Simulation summary

crystal & space group & method & refractive index at 589 nm (across c) & refractive index at 589 nm (along c) \\
\hline
RbLiMnTe2 & I-4m2 & r2SCAN+rVV10 shifted to the HSE06 gap & 2.47 & 2.36 \\